Simulation summary

TaNiIr2 (P4/mmm) / r2SCAN meta-GGA / site moments (Ta) -0.07 μB / site moments (Ni) 0.47 μB / site moments (Ir) 0.19 μB
TiNbRh₆In₄ (Cmmm, no. 65) / DFT (PBEsol) / density of states within about 0.4 eV of the Fermi level 0.677 states/eV per atom
Sb₃GaAlN₅ (R3m, no. 160) / PET-OMat-S (machine-learned potential) / formation energy 0.12 eV per atom
CsSnSe₂S (P1̄, no. 2), at a temperature of 300 K / r2SCAN+rVV10 / median speed (heat carriers along the best direction) 1.3 km/s / median lifetime (heat carriers along the best direction) 9.3 ps
C4H9Li2MoNO9 (C2/m) / r2SCAN+U+rVV10 / hole mass (at 5° from c) 2.4 m_e / hole mass (at 5° from the normal to the bc plane) 12 m_e
Y11MnW12O48 (P2/m) / r2SCAN+U (remark: the magnetic order is undecided) / largest atomic moment 3.42 μB / magnetisation 0.10 T / lead of parallel spins over the best other order -3 meV per magnetic atom
CsYSeS (P6₃mc, no. 186) / r2SCAN meta-GGA / r2SCAN gap without the coupling 2.33 eV
MgZn₂Ga₃ (R3̄m, no. 166) / r2SCAN meta-GGA / plasma frequency 7.32 eV / rms Fermi velocity 10.7 ×10⁵ m/s / resistivity times mean free path 10.4 ×10⁻¹⁶ Ω m² / lowest plasma frequency 5.47 eV / highest plasma frequency 8.08 eV / resistivity times mean free path along best axis 8.68 ×10⁻¹⁶ Ω m²
Au₅Ag₄Sn (P3m1, no. 156) / r2SCAN meta-GGA / density of states within about 0.2 eV of the Fermi level 0.263 states/eV per atom
BaCrSe₂F (P2₁/m, no. 11) / r2SCAN meta-GGA / magnetisation 0.30 T
La₃Mn₂Si₂N₃ (I4/mmm, no. 139) / r2SCAN meta-GGA / electrons per atom (filled shells, Si 3p) 2.6 / band centre from the Fermi level (filled shells, Si 3p) -3.29 eV / electrons per atom (filled shells, N 2p) 4.0 / band centre from the Fermi level (filled shells, N 2p) -2.99 eV
Si(CN₂)₂ (Pn3̄m, no. 224) / r2SCAN meta-GGA / field gradient Vzz (Si) 0.00 ×10²¹ V/m² / field gradient Vzz (C) -3.18 ×10²¹ V/m² / field gradient's asymmetry (C) 0.00 / field gradient Vzz (N) 4.30 ×10²¹ V/m² / field gradient's asymmetry (N) 0.00 / quadrupole coupling size (N) 2.12 MHz
La₂PtCu₃As₄ (P4̄m2, no. 115) / r2SCAN meta-GGA / mean Bader charge (La) 1.63 e / mean Bader charge (Pt) -0.82 e / mean Bader charge (Cu) 0.07 e / mean Bader charge (As) -0.66 e
LiFeSn₂O₆ (R3, no. 146) / DFT (PBEsol) (remark: not the ground state) / lowest optical phonon at the zone centre (negative if imaginary) 139.8 cm⁻¹
Sr3Sc4O9 (R32) / r2SCAN+rVV10 / bulk modulus 139 GPa
MnPtZn₂ (Fm3̄m, no. 225) / r2SCAN meta-GGA / mean Bader basin volume (Mn) 11.6 Å³ / mean Bader basin volume (Pt) 21.0 Å³ / mean Bader basin volume (Zn) 11.8 Å³
Ba₂GeO₄ (P2₁/c, no. 14), mobile holes (h⁺) / HSE06 + SOC / highest power factor over relaxation time (300 K) 5.8 ×10¹⁰ W/(m K² s) / highest power factor over relaxation time (600 K) 8.3 ×10¹⁰ W/(m K² s) / highest power factor over relaxation time (900 K) 10 ×10¹⁰ W/(m K² s)
Tm₂NiSn₆ (Cmmm, no. 65) / r2SCAN meta-GGA / field gradient Vzz (Ni) -2.23 ×10²¹ V/m² / field gradient's asymmetry (Ni) 0.01 / quadrupole coupling size (Ni) 8.72 MHz / highest NQR line (Ni) 4.36 MHz
Sc₆TeO₁₂ (R3̄, no. 148) / r2SCAN meta-GGA / strongest Raman line 756 cm-1 / strongest Raman line percent of area 22 / strongest Raman line efficiency 150 ×10⁻⁹ per cm per sr / total Raman efficiency 690 ×10⁻⁹ per cm per sr / mean electronic permittivity 4.34
AgAsP2Se6 (R-3) / r2SCAN+rVV10 / formation energy -0.14 eV per atom
C₈H₈Br₂F₂ (P2₁/c, no. 14) / r2SCAN+rVV10 / distance to the next valence band 0.00 eV
Rb2BaCdBr6 (P21/c) / r2SCAN+rVV10 / quadrupole coupling size (Ba) 8.65 MHz / highest NQR line (Ba) 4.38 MHz / field gradient Vzz (Cd) 1.42 ×10²¹ V/m² / field gradient's asymmetry (Cd) 0.37
Mg₂PdIn (P6₃/mmc, no. 194) / r2SCAN meta-GGA / wavelength (dip in reflectance) 480 nm / reflectance (dip in reflectance) 55 %
Sr₂GeO₄ (Pna2₁, no. 33), As-on-Ge substitution, Wyckoff position 4a (0.02, 0.27, 0.65) / HSE06 hybrid DFT / transition level above valence band (+1/-1) 4.05 eV / transition level below conduction band (+1/-1) 1.42 eV